Computed values

[PET-MAD-S 1.6 (machine-learned potential)] LiScAuIn intermetallic (No. 216): cell volume V (Z = 4) = 290.9 Å³, volume per atom = 18.18 Å³
[r2SCAN] Mo2RhNi intermetallic (No. 59): cell volume V (Z = 2) = 110.0 Å³
[r2SCAN] titanium mercury carbide (Ti2Hg2C) (No. 164): cell volume V (5 atoms) = 80.65 Å³, volume per atom = 16.13 Å³
[WC] Ti2MoNi intermetallic (No. 123): cell volume V (Z = 1) = 57.39 Å³
[r2SCAN+U] potassium chromium titanium oxide (KCrTi2O6) (No. 10): cell volume V = 272.6 Å³, number of formula units Z = 2
[r2SCAN+D4] NbO2Br (No. 57): cell volume V (16 atoms) = 281.1 Å³
[PBEsol] ScZrNiZn intermetallic (No. 99): cell volume V = 66.84 Å³, number of atoms in the cell = 4
[r2SCAN] HgIn4Sb4S (No. 160): cell volume V (hexagonal axes) = 1009 Å³, number of atoms in the cell = 30